{"compound": "WNbSSe3", "space_group": "P3m1, No. 156", "system": "pressure: 8 GPa", "method": "optPBE-vdW", "wavenumber of the lowest-lying optical phonon at the Brillouin zone centre (negative if imaginary) [cm⁻¹]": 35.01}
{"compound": "ZnCuRu2", "space_group": "P4mm, No. 99", "method": "r2SCAN meta-GGA", "formation enthalpy [eV/atom]": 0.00}
{"compound": "Ni6MoNb(10-10) surface", "space_group": "P-6m2, No. 187", "system": "without spin polarization", "method": "r2SCAN meta-GGA", "surface formation energy [J m-2]": 2.29}
{"compound": "IrP3O9", "space_group": "P-1, No. 2", "method": "r2SCAN meta-GGA", "bulk modulus B_0 [GPa]": 26}
{"compound": "TbYCr2O8", "space_group": "F222", "method": "r2SCAN+U", "VB effective density of states at 300 K [cm^-3]": 5.1e+20, "E(VB) − E(VB−1) in the spin channel of the valence-band maximum [eV]": 0.01, "depth of the opposite-spin valence-band top below the VBM [eV]": 2.10}
{"compound": "MnCaF4", "space_group": "C2/c, No. 15", "method": "r2SCAN+U", "μ_0M [T]": 0.74}
{"compound": "BaZnGe", "space_group": "P63/mmc", "system": "+0.8% biaxial strain in the (0001) plane", "method": "HSE06 hybrid DFT", "wavenumber of the lowest-lying optical phonon at the Brillouin zone centre (negative if imaginary) [cm⁻¹]": 64.95}
{"compound": "ZnAgSc4", "space_group": "P4/mmm, No. 123", "method": "DFT-LDA", "cell volume per atom [Å³/atom]": 19.6}
{"compound": "MnPbO3", "space_group": "P2/c, No. 13", "method": "r2SCAN+U+rVV10", "logarithmic volume derivative of the magnetic moment": -0.35, "hydrostatic bulk modulus [GPa]": 33.5}
{"compound": "VAmSr2O6", "space_group": "Fm-3m, No. 225", "method": "r2SCAN meta-GGA", "electronic density of states at the Fermi level N(E_F) [per eV per atom]": 0.22}
{"compound": "1T-SnSe2", "system": "+1.5% uniaxial deformation along [11-20]", "method": "DFT-LDA", "wavenumber of the lowest-lying optical phonon at the Brillouin zone centre (negative if imaginary) [cm⁻¹]": 130.0}
{"compound": "NiPtBa2Sb2", "space_group": "P-6m2, No. 187", "method": "HSEsol", "net magnetization [μB/atom]": 0.05}
{"compound": "C5H7N3S", "space_group": "P21/c, No. 14", "method": "r2SCAN+rVV10", "zz component of the S electric-field-gradient tensor in its principal axis system [×10²¹ V/m²]": -21.4, "sulfur electric field gradient (EFG) asymmetry parameter": 0.87, "magnitude of the S quadrupole coupling constant [MHz]": 35.9, "highest pure quadrupole resonance frequency of sulfur [MHz]": 20.1}
{"compound": "Pb2V3O9", "space_group": "P1", "method": "r2SCAN+U", "E(VB) − E(VB−1) in the spin channel of the valence-band maximum [eV]": 0.02}
{"compound": "CuKRbF6", "space_group": "P312, No. 149", "method": "r2SCAN meta-GGA", "zz component of the F electric-field-gradient tensor in its principal axis system [×10²¹ V/m²]": 27.0, "fluorine electric field gradient (EFG) asymmetry parameter": 0.04}
{"compound": "Al2Se5", "space_group": "I4/m, No. 87", "system": "-1% uniaxial deformation along [100]", "method": "r2SCAN meta-GGA", "cell volume per atom [Å³/atom]": 25.0}
{"compound": "Sc2BiO2(102) surface", "space_group": "I4/mmm, No. 139", "method": "r2SCAN meta-GGA", "surface formation energy [J m-2]": 0.83}
{"compound": "PdCdF6", "space_group": "R-3, No. 148", "system": "CB electrons", "method": "HSE06 + SOC", "Seebeck coefficient α for a doping density of 1e+18/cm³ at 600 K [uV/K]": -806, "Seebeck coefficient α for a doping density of 1e+19/cm³ at 600 K [uV/K]": -607, "Seebeck coefficient α for a doping density of 1e+20/cm³ at 600 K [uV/K]": -409, "Seebeck coefficient α for a doping density of 1e+21/cm³ at 600 K [uV/K]": -213}
{"compound": "VOI", "space_group": "Pmmn", "method": "r2SCAN+U+rVV10", "energy above the convex hull [meV/atom]": 72, "calculated density [g/cc]": 5.19, "E_form (SOC) [eV/atom]": -1.584}
{"compound": "Zn2SrO3", "space_group": "Cmc21, No. 36", "method": "r2SCAN meta-GGA", "calculated density [g/cc]": 5.21, "decomposition energy ΔE_d (compound minus competing phases) [meV/atom]": 23, "cohesive energy [eV/atom]": 4.28}
{"compound": "MgSr2As2", "space_group": "Cmc21, No. 36", "system": "point defect La_Sr, 4a site at (0, 0.04, 0)", "method": "HSE06 hybrid DFT", "remark": "further charges may be stable", "(+1/0) CTL above the VBM [eV]": 1.82, "(+1/0) CTL below the CBM [eV]": 0.03}
{"compound": "amorphous Ge35As31Te34", "method": "r2SCAN+rVV10", "remark": "a learned potential made the glass; this method failed its lab check; its conductivities tend to be low", "thermal conductivity (Allen-Feldman, 100 K) [W m-1 K-1]": 0.151, "thermal conductivity (Allen-Feldman, 150 K) [W m-1 K-1]": 0.159, "thermal conductivity (Allen-Feldman, 200 K) [W m-1 K-1]": 0.163, "thermal conductivity (Allen-Feldman, 250 K) [W m-1 K-1]": 0.165, "thermal conductivity (Allen-Feldman, 400 K) [W m-1 K-1]": 0.167, "thermal conductivity (Allen-Feldman, 500 K) [W m-1 K-1]": 0.167}
{"compound": "CaBO2(OH)", "space_group": "P21", "method": "r2SCAN + SOC", "spin-splitting energy ΔE (VB) [meV]": 0.00, "conduction-band spin splitting [meV]": 0.00}
{"compound": "Au(111) on TiO2(100) (rutile structure)", "method": "r2SCAN+rVV10", "remark": "this method failed a lab check: a work of adhesion's change between two substrates", "interfacial work of separation [J m-2]": 0.42, "W_adh (upper limit 2 × metal surface energy) [J m-2]": 0.42, "wetting angle [degrees]": 131, "measured": "Au on TiO2: work of adhesion = 0.71 J/m² ((110) face, solid metal particles, ultrahigh vacuum, HRSEM particle shape)"}
{"compound": "Zr4IrBi2", "space_group": "I4/mcm", "method": "r2SCAN meta-GGA", "theoretical energy gap [eV]": 0.00}
{"compound": "Sc4PdGa3", "space_group": "P4/mmm", "system": "(110) surface, 11.7 Å film", "method": "optB88-vdW", "remark": "doubtful: it includes the strain energy of another functional's geometry", "surface formation energy [J m-2]": 1.34}
{"compound": "PtRhYCa", "space_group": "P4mm, No. 99", "method": "r2SCAN meta-GGA", "free-carrier plasma frequency [eV]": 2.64, "RMS Fermi velocity [×10⁵ m/s]": 4.34, "ρ_0 × λ [×10⁻¹⁶ Ω m²]": 36.3, "plasma frequency along the direction where it is lowest [eV]": 2.13, "ω_p,max [eV]": 3.44, "ρ × λ (best axis) [×10⁻¹⁶ Ω m²]": 25.2}
{"compound": "Cr8Fe3MgO16", "space_group": "P-4m2, No. 115", "method": "r2SCAN+U", "electron band mass [m_0]": 1.00}
{"compound": "Al12Mg16Tm", "space_group": "I-43m, No. 217", "method": "r2SCAN meta-GGA", "ρ_ph(300 K) along the best-conducting direction (r2SCAN, SOC-corrected where applicable) [μΩ cm]": 23.83}
{"compound": "ScTe2", "space_group": "C2/m, No. 12", "method": "r2SCAN+rVV10", "theoretical electronic band gap E_g with SOC included [eV]": 0.00}
{"compound": "YPt5Sb", "space_group": "P4/mmm", "method": "r2SCAN meta-GGA", "shear elastic modulus [GPa]": 57.7, "elastic modulus [GPa]": 156, "Poisson's coefficient ν": 0.35, "calculated density [g/cc]": 15.5, "hydrostatic bulk modulus [GPa]": 180, "universal anisotropy index A^U": 0.26}
{"compound": "PbCaK2Br6", "space_group": "Fm-3m, No. 225", "method": "HSE06 hybrid DFT", "cell volume per atom [Å³/atom]": 39.5}